When MoAl12 (Im-3) is calculated with GGA-PBE, the unit-cell volume (Z = 2) is 435.7 Å³.
We ran r2SCAN meta-GGA on YPtSi (I41md) and found that its cell volume (12 atoms) is 240.4 Å³ and its volume per atom is 20.03 Å³.
We ran BEEF-vdW on scheelite gadolinium lithium fluoride and found that its cell volume V is 315.4 Å³, its number of formula units Z is 4 and its volume per atom is 13.14 Å³.
When InGa4P2Sb3 (R3m) is calculated with revPBE+D3(BJ), the volume of the unit cell (hexagonal axes) is 784.2 Å³ and the number of formula units Z is 3.
When InB4As5 (#44) is calculated with GGA-PBEsol, the volume of the conventional unit cell (Z = 2) is 315.2 Å³.
When sodium yttrium oxide (#141) is calculated with LAK, the volume of the conventional unit cell is 220.3 Å³ and the number of atoms in the cell is 16.
When bcc tungsten is calculated with OFR2, the unit-cell volume is 31.53 Å³ and the number of atoms in the cell is 2.
We ran OFR2 on hexagonal Ni2In (P63/mmc) and found that its volume of the conventional unit cell is 80.82 Å³, its number of atoms in the cell is 6 and its volume per atom is 13.47 Å³.
We ran GGA-PBE on Sr2TiZrO6 (P4/mmm) and found that its unit cell volume is 135.6 Å³ and its number of atoms in the cell is 10.
When Mg4CoO5 (#87) is calculated with r2SCAN meta-GGA, the volume of the conventional unit cell is 186.0 Å³ and the number of atoms in the cell is 20.
We ran r2SCAN+D4 on LiB20N20 (#10) and found that its unit cell volume (41 atoms) is 347.3 Å³ and its volume per atom is 8.470 Å³.
When Hg2SnBr6 (#2) is calculated with r2SCAN+rVV10, the unit cell volume (9 atoms) is 291.3 Å³ and the volume per atom is 32.37 Å³.